crystal  symmetry  case  theory  result
Sn3Br2I4  P-3m1, No. 164  at p = 4 GPa  r2SCAN0  calculated smallest direct gap 2.613 eV
CrMnCoGe  F-43m  -  DFT-r2SCAN  λ at the reflectance dip 450 nm; reflectivity at the dip wavelength 46 %